Calculated properties

Within the RPA on a reaction (on r²SCAN's orbitals), orthorhombic SeIBr (Pna2₁, No. 33) is found to have a RPA reaction energy for release of solid iodine of -0.25 eV per I atom.